DFT results

| crystal | space group | system | theory | result | experiment |
|---|---|---|---|---|---|
| AuCsCl<sub>4</sub> | No. 15 | - | r2SCAN+rVV10 | hull distance 0.0 meV per atom; cohesive energy per atom 2.85 eV atom⁻¹; density 4.34 g/cm3; heat of formation with spin-orbit effects included -1.219 eV atom⁻¹ | density = 4.118 g/cm³ (monoclinic) |
| W<sub>3</sub>P | No. 121 | (100) facet, top layer W, then P, 2 W and 2 W | r2SCAN | E<sub>vac</sub> − E<sub>F</sub> 3.71 eV | - |
| Zn<sub>2</sub>NiCa<sub>2</sub>P<sub>3</sub> | No. 194 | - | r2SCAN | DOS at the Fermi level 0.25 per eV per atom | - |
| solongoite (Ca<sub>2</sub>B<sub>3</sub>O<sub>8</sub>H<sub>4</sub>Cl) | - | - | r2SCAN | density-of-states mass of conduction electrons 0.57 m_0; effective density of states in the conduction band at 300 K 1.1e+19 cm⁻³; CB1–CB2 separation 0.50 eV; effective mass (holes) 10 m_0; hole DOS effective mass 7.3 m_0; N<sub>V</sub> (300 K) 5e+20 cm⁻³ | - |
| ScHCl<sub>2</sub> | No. 194 | - | r2SCAN+rVV10 | hull distance 0.0 meV per atom; cohesive energy per atom 4.20 eV atom⁻¹; density 2.90 g/cm3 | - |
| CdPb2S3 | Immm | -1.6% biaxial strain in the (001) plane | HSE06 | theoretical electronic band gap 0.99 eV | - |
| Sr13Rh2 | P-1 | - | r2SCAN | cell volume per atom 48.8 Å^3/atom | - |
| MoZrN | No. 129 | - | G0W0 from r2SCAN | G0W0 quasiparticle lifetime of electrons 2 eV above the Fermi level 13.4 fs; single-shot GW inelastic MFP of excited electrons at 2 eV 5.7 nm; single-shot GW inelastic MFP of excited electrons at 5 eV 0.9 nm; inelastic lifetime τ of 2 eV holes in the G0W0 approximation 6.3 fs; hot-hole inelastic mean free path λ<sub>h</sub> at 2 eV from one-shot GW 2.4 nm | - |